DFT results

[DFT (r2SCAN)] CdGaNO (space group Pca2₁), at T = 600 K: phonon frequency below which 50% of the heat is carried = 54 cm-1, phonon frequency below which 90% of the heat is carried = 184 cm-1
[DFT (r2SCAN)] Ag7Zn2Ga2 (space group Imm2): real part of the dielectric function at 633 nm = -16, ε2 at 633 nm = 12
[r²SCAN with spin–orbit coupling] Na3Y3PdO8 (space group R-3m): valence-band spin splitting = 0.00 meV, valence-band linear Rashba/Dresselhaus spin-splitting coefficient = 0.00 eV Å, conduction band spin-splitting energy = 0.00 meV, linear spin-splitting coefficient of the conduction band = 0.00 eV Å
[r²SCAN+rVV10 shifted to the HSE06 gap] Sr2NBr (space group P63/mmc): n(0) = 2.11, electronic part of the relative permittivity (εel) = 4.43, index of refraction n for 589 nm light = 2.22, Δn (long-wavelength limit) = 0.026, optical anisotropy Δn (589 nm) = 0.025, Abbe's number = 12
[r²SCAN+rVV10] amorphous Al65Hf19La16 oxide (remark: a learned potential made the glass): minimum thermal conductivity κ_min at room temperature from the Cahill model = 1.1 W/(m K), Cahill-Pohl minimum thermal conductivity at high temperature = 1.3 W/(m K), vL = 5.74 km s⁻¹, transverse sound velocity = 3.14 km s⁻¹
[DFT (PBEsol)] ordered Sn₁.₅Ge₁.₅N₄ (space group R-3m): G_Hill = 114.7 GPa, Young's modulus E in the Hill approximation = 288.6 GPa, c11 = 379.4 GPa, c12 = 121.9 GPa, c13 = 89.75 GPa
[DFT (PBEsol)] Bi₂Sc₆Zn (space group P-62m): c33 = 100.3 GPa, c44 = 51.35 GPa, ν_VRH = 0.247, polycrystalline longitudinal sound velocity = 4.614 km s⁻¹, polycrystalline transverse sound velocity = 2.674 km s⁻¹, elastic Debye temperature θD = 311.9 K
[DFT (r2SCAN)] Ge₂PbSi₂ (space group R3m), in the SnGe₂Si₂ lattice: frequency of the lowest Γ-point optical mode (negative values denote imaginary frequencies) = 32.10 cm-1